First-principles data

- Sc2NS (space group P6_3/mmc, #194): DFT-r2SCAN states at the Fermi level 0.42 per eV per atom
- Sn2WMoSe8 (space group P3m1, #156), +2.25% shear strain between [0001] and [1-100]: DFT (LDA) density of states within about 0.4 eV of the Fermi level 0.296 states/eV per atom
- Zn4SSe3 (space group P-4m2, #115): DFT-PBEsol calculated smallest direct gap 1.378 eV
- MoO2 (10-1) (P2_1/c) deposited on HfO2 (011) (Pbca): r2SCAN+rVV10 with HSE06 band edges (remark: this method failed a lab check: a barrier's change between two metals on one substrate) electron barrier 2.82 eV, hole barrier 3.19 eV